tetragonal CdNa₂SiSe₄(100) surface (I4̄, No. 82), film 16.7 angstroms in thickness / DFT (PBEsol) / surface energy per unit area 0.2 J m⁻²
tetragonal AmCrSrO₄ (I4mm, No. 107) / r²SCAN+U / ΔE_hull 0.0 meV/atom / density ρ 8.21 g/cm^3 / E_form (SOC) -2.964 eV per atom
rhombohedral Ir₃MgSi₇ (R3̄c, No. 167) / r2SCAN meta-GGA / absorption cross section per unit volume of a small sphere in water from 400 to 700 nm 7.1 μm²/μm³ / absorption cross section per unit volume of a small sphere in water from 700 to 1350 nm 3.8 μm²/μm³
monoclinic C₁₄H₁₄BrNO₅ (P2₁, No. 4) / r²SCAN+rVV10 / closest C–H contact distance 1.08 Å / closest C–O contact distance 1.21 Å / closest O–N contact distance 1.22 Å / smallest carbon–carbon separation d_min 1.38 Å / closest C–Br contact distance 1.90 Å
triclinic C₁₇H₁₁Br₂NO₂ (P1̄, No. 2) / r²SCAN+rVV10 / E_f -0.1 eV per atom
trigonal MoTaC (P3m1, No. 156) / r2SCAN meta-GGA / density of states at the Fermi energy 0.34 per eV per atom
monoclinic Au₃Rh₂Ba₈ (C2/m, No. 12), neutral vacancy on the Ba sublattice (VBa), Wyckoff 4i, x = 0.37, y = 0, z = 0.28, barium-rich growth / r2SCAN meta-GGA / E_f 1.8 eV
Co2AuSi4 (R-3m) / r²SCAN+SOC / mean density of states in a window of roughly ±0.4 eV centred on E_F 0.383 states/eV per atom
orthorhombic MoSeTe (Pnnm, No. 58), 2D sheet, thickness of 2 layers / r2SCAN meta-GGA / conduction band minimum below the vacuum level 3.9 eV
Zn₀.₅₆₂₅Cd₀.₄₃₇₅S₀.₂₅Te₀.₇₅/Hg₀.₄₃₇₅Cd₀.₅₆₂₅S₀.₆₈₇₅Te₀.₃₁₂₅ heterojunction, (001) orientation, at the in-plane lattice constant of ZnTe / HSE06+SOC / conduction band offset E_c(second layer) − E_c(first layer) -0.910 eV / valence band offset E_v(first layer) − E_v(second layer) 0.161 eV / calculated band gap of the first layer 1.414 eV / calculated band gap of the second layer 0.664 eV
tetragonal Ni₂Mg₂Y (I4/mmm, No. 139) / r2SCAN meta-GGA / average QTAIM charge of Y 1.68 e / average QTAIM charge of Mg 1.40 e / average QTAIM charge of Ni -2.24 e
monoclinic zirconium oxide (P2₁/c, No. 14), vacancy on the O sublattice (VO), 4e site (0.43, 0.17, 0.66) / DD-RSH-CAM (remark: further charges may be stable) / zero-phonon line energy E_ZPL for capture of a hole by the defect with charge +1 4.34 eV / relaxation energy for hole capture in charge state +1 1.17 eV / mean phonon energy E_ph for capture of a hole by the +1 charge state 54 meV / Huang–Rhys factor S (lower bound, hole capture, q = +1) 21.6 / classical hole capture barrier (q = +1) 2.15 eV / vertical emission energy for radiative hole capture by the +1 state 3.17 eV
orthorhombic Rh₃La₂ (Fdd2, No. 43) / r2SCAN meta-GGA / average QTAIM charge of La 1.36 e / average QTAIM charge of Rh -0.91 e
trigonal Cr₂RbCl₆ (P3̄1m, No. 162) / HSE06 hybrid DFT / calculated E_g 0.6 eV
tetragonal CuCoCa₂N (P4/mmm, No. 123) / r2SCAN meta-GGA / unscreened plasma energy of the conduction electrons 3.43 eV / lowest principal unscreened plasma frequency 3.26 eV / energy of the lowest plasmon mode 7.44 eV / quasi-static Q_LSPR (−ε_1/ε_2) at 633 nm 0.07 / fraction of incident sunlight absorbed by an opaque specimen 50 % / fraction of daylight transmitted by a 10-nm-thick film 37 %
Y5Pb3 (P63/mcm) / revTPSS / magnetization M 0.0 μB per atom
orthorhombic AlIrRhY₂ (Imm2, No. 44) / r2SCAN meta-GGA / superconducting gap parameter Δ 0.19 meV / superconducting gap spread 100 % / London length λ_L 69 nm / coherence length ξ 320 nm / electronic heat capacity coefficient renormalised by electron-phonon coupling 9.0 mJ/(K² mol of formula units) / Fermi-level density of states g(E_F) summed over spin 0.50 per eV per atom
calcite-type ferric borate (R3̄c, No. 167) / HSE06 hybrid DFT / E_f -2.1 eV per atom
La6CoNiSn2 (I4/mmm) / r2SCAN meta-GGA / density of states at the Fermi energy including spin-orbit interaction 0.49 per eV per atom
rhombohedral ZrMnO₃(011̄2) surface (R3c, No. 161) / r²SCAN+U (remark: may be polar) / surface energy per unit area 1.5 J m⁻²
monoclinic Ga₂AlBSb₃As (Pm, No. 6) / r2SCAN meta-GGA / ω_max(Γ) of the simulation cell 543.8 cm-1 / E_mix (ref. AlB₃Sb₃As and AlGa₃Sb₃As, both Pm) 31.26 meV/atom
trigonal Pu₂CaK₃O₉ (P3̄m1, No. 164) / r2SCAN meta-GGA / electron DOS effective mass 3.5 m0 / conduction band effective density of states N_c at 300 K 1.7e+20 cm⁻³ / energy separation to the next conduction band of the same spin 0.12 eV / absolute energy difference between the majority- and minority-spin conduction band edges 0.18 eV / effective hole mass 6.6 m0 / effective hole mass for density of states calculations 3.9 m0
Rb3TlO3 (P21/c), electrons / r²SCAN+SOC / Seebeck coefficient at 600 K and a carrier concentration of 1e+18 cm⁻³ -490 μV K⁻¹ / Seebeck coefficient at 600 K and a carrier concentration of 1e+19 cm⁻³ -295 μV K⁻¹ / Seebeck coefficient at 600 K and a carrier concentration of 1e+20 cm⁻³ -123 μV K⁻¹
InBN2 (P-4m2) / RPA@r²SCAN (remark: doubtful: the cell and its end members may not have kept one structure) / E_mix (ref. BN and InN, both F4̄3m) 649.3 meV/atom
BaZnF₄(110) [Cmc2₁]/Si(100) [Fd3̄m] heterojunction / r²SCAN+rVV10 with HSE06 band edges / valence band offset E_v(film) − E_v(substrate) -5.04 eV / conduction band offset E_c(film) − E_c(substrate) 1.01 eV
orthorhombic Hg₂MgS₃ (Imm2, No. 44), Ge replacing S (GeS) / r²SCAN+rVV10, against HSE06's band edges / donor level below the CBM 0.52 eV / defect acceptor level above the valence band edge 1.42 eV / depth of the defect's deepest level from the nearer band edge 0.67 eV
rhombohedral Al₆C₃N₂ (R3̄m, No. 166), temperature: 300 / r2SCAN meta-GGA / phonon thermal conductivity along the c axis at 300 K from r2SCAN Boltzmann transport calculations 22.20 W/m·K / relative increase in r²SCAN κ_lat at T = 300 K on removing phonon-isotope scattering 0.12 %
orthorhombic AlFe₂Y₆ (Immm, No. 71) / r2SCAN meta-GGA / density of states at the Fermi energy 0.72 per eV per atom
monoclinic AlTeBr (C2/m, No. 12) / r²SCAN+rVV10 / electron effective mass along b 0.14 m0 / electron effective mass m_e* at 20° from c 0.93 m0 / effective electron mass at 20° to the a* axis 5.2 m0
orthorhombic KAl(CO₃)(OH)₂ (potassium aluminum carbonate hydroxide) (Cmcm, No. 63), n-type carriers / HSE06+SOC / Seebeck coefficient at 900 K and a carrier concentration of 1e+18 cm⁻³ -585 μV K⁻¹ / Seebeck coefficient at 900 K and a carrier concentration of 1e+19 cm⁻³ -388 μV K⁻¹ / Seebeck coefficient at 900 K and a carrier concentration of 1e+20 cm⁻³ -205 μV K⁻¹ / Seebeck coefficient at 900 K and a carrier concentration of 1e+21 cm⁻³ -84 μV K⁻¹
SrH2S2 (P-3m1), sheet, 4 layers / BEEF-vdW / conduction band minimum below the vacuum level 1.9 eV
MnCo7 (Fm-3m) / HSE06 hybrid DFT / lowest q = 0 optical phonon frequency ν_opt (minus sign if imaginary) 147.2 cm-1